| compound | symmetry | theory | conventional cell volume (14 atoms) [Å³] | volume per atom [Å³] |
|---|---|---|---|---|
| Ru<sub>2</sub>La<sub>2</sub>Si<sub>2</sub>C | #12 | DFT (r2SCAN) | 269.4 | 19.24 |